Computed values

| compound | space group | method | result |
|---|---|---|---|
| AlZnY | C2/m | DFT-r2SCAN | unit cell volume 245.2 Å³; number of atoms in the cell 12 |
| Cu4S3O | I-42m | DFT-r2SCAN | conventional cell volume 251.9 Å³; number of formula units Z 2 |
| Al2BP2As | I-4m2 | DFT-PBEsol | unit cell volume 215.2 Å³; number of atoms in the cell 12 |
| ScCoBe4 | Cmmm | DFT-r2SCAN | conventional cell volume (12 atoms) 128.8 Å³ |
| magnesium boron nitride (Mg3BN3) | P4/mmm | DFT-PBEsol | unit-cell volume (7 atoms) 74.72 Å³ |
| CdCaC2O6 | R-3 | DFT-PBEsol | unit-cell volume (hexagonal axes) 353.3 Å³; number of atoms in the cell 30 |
| ytterbium hexaboride (YbB6) | Pm-3m | DFT-PBEsol | volume of the conventional unit cell 68.81 Å³; number of formula units Z 1 |
| AgTaBa | Cmmm | DFT-r2SCAN | unit-cell volume 4833 Å³; number of formula units Z 52 |
| ZrTiN2 | R-3m | DFT-r2SCAN | volume of the conventional unit cell (hexagonal axes) 129.5 Å³; number of formula units Z 3; volume per atom 10.79 Å³ |
| AlMnNaAs2 | Pmm2 | DFT-r2SCAN | volume of the conventional unit cell (5 atoms) 119.8 Å³ |
| Sn2KRbO3 | R-3m | DFT-PBE | conventional cell volume (hexagonal axes) 502.6 Å³; number of atoms in the cell 21 |
| In3AlN4 | Cm | MACE-MPA-0 (machine-learned potential) | conventional cell volume 233.6 Å³; number of atoms in the cell 16; volume per atom 14.60 Å³ |
| Cr20KS32 | C2/m | DFT-r2SCAN | unit cell volume 2188 Å³; number of atoms in the cell 106 |
| ScZrNi2 | Fm-3m | DFT-PBEsol | unit-cell volume (Z = 4) 248.8 Å³ |
| Zr4MnCa3F24 | Pm-3m | DFT-r2SCAN | cell volume 604.5 Å³; number of formula units Z 1; volume per atom 18.89 Å³ |
| Ti3TaC2N2 | R-3m | SevenNet-l3i5 (machine-learned potential) | cell volume V (hexagonal axes, Z = 3) 244.4 Å³; volume per atom 10.18 Å³ |
| AuAs3 | P4/mmm | DFT-PBEsol | unit-cell volume 78.33 Å³; number of atoms in the cell 4 |
| zinc cyanamide (ZnCN2) | I-42d | r²SCAN+rVV10 | unit-cell volume 409.9 Å³; number of atoms in the cell 32 |
| MgSc2Ru | P4/mmm | DFT (LDA) | unit cell volume 76.13 Å³; number of formula units Z 1 |
| KScNb2O6 | P4/mmm | MACE-MPA-0 (machine-learned potential) | volume of the unit cell (10 atoms) 130.1 Å³; volume per atom 13.01 Å³ |
| Al4Ni2CoTi | P4/mmm | DFT-PBEsol | unit cell volume (8 atoms) 101.2 Å³; volume per atom 12.65 Å³ |
| Ca3GeO | Imma | DFT-PBEsol | conventional cell volume (Z = 4) 408.0 Å³; volume per atom 20.40 Å³ |
| ZnCaGeSe4 | I-4 | DFT-PBEsol | unit cell volume 369.0 Å³; number of formula units Z 2 |
| NiFe2Co | P-6m2 | PET-OMat-S (machine-learned potential) | unit cell volume 44.81 Å³; number of formula units Z 1 |
| ScMnMg3N4 | P21/m | DFT-r2SCAN | cell volume (Z = 2) 219.2 Å³ |
| Cs2Si2O3Se2 | P-43m | DFT-HSE06 | volume of the unit cell 567.5 Å³; number of atoms in the cell 18 |
| Ni2Fe5Mn | P4/mmm | DFT-PBEsol | volume of the conventional unit cell (16 atoms) 175.5 Å³ |
| bismuth vanadate (BiVO4) | Cmmm | DFT (LDA) | volume of the unit cell 149.6 Å³; number of formula units Z 2 |
| SnZrTiKO6 | Cm | MACE-MPA-0 (machine-learned potential) | unit cell volume (20 atoms) 419.7 Å³ |
| AlPSe | C2/m | r²SCAN+rVV10 | conventional cell volume 284.6 Å³; number of atoms in the cell 12 |
| Mn2V2Ti | I4/mmm | DFT-r2SCAN | unit cell volume (10 atoms) 128.7 Å³ |
| Zn4S3Te | Amm2 | DFT-r2SCAN | unit cell volume 347.3 Å³; number of formula units Z 2 |